EuNi₂Si₂ [I4/mmm]
functional: r2SCAN+U
average spin moment m_s per Eu site including the moments it induces: 7.35 μ_B

Hf₃Al₂ [P4₂/mnm]
functional: r2SCAN
colour parameter L*: 73
CIE 1976 a* coordinate: 3
yellowness (b*): 6
CIELAB chroma C*: 6

NaGd(SO4)2 [P21/m]
functional: r2SCAN
11 component of the elastic stiffness tensor in Voigt notation: 94.6 GPa
12 component of the elastic stiffness tensor in Voigt notation: 18.5 GPa
13 component of the elastic stiffness tensor in Voigt notation: 23.9 GPa
22 component of the elastic stiffness tensor in Voigt notation: 154 GPa
23 component of the elastic stiffness tensor in Voigt notation: 20.1 GPa
33 component of the elastic stiffness tensor in Voigt notation: 55.3 GPa

RbYGeSe₃ [P2₁/m], neutral vacancy on the rubidium sublattice, Rb-rich growth conditions
functional: r2SCAN+rVV10
ΔE_f without atomic relaxation: 3.35 eV

SrCa₂Au₂ [P4/mbm]
functional: r2SCAN
daylight transmission at 10 nm thickness: 50 %
hyperbolic spectral bandwidth Δ(ħω): 0.00 eV
average interband ε₂ between 800 and 2500 nm: 34

SrCrTi(PO₄)₃ [R3c]
functional: HSE06
computed smallest direct gap: 3.95 eV

K2EuCdBiSb [I212121]
functional: PBEsol
computed band gap: 0.0 eV

Cs₄ZnGe₂O₇ [P1̄]
functional: r2SCAN
Ge quadrupolar coupling magnitude: 47.8 MHz
frequency of the uppermost Ge NQR line: 7.67 MHz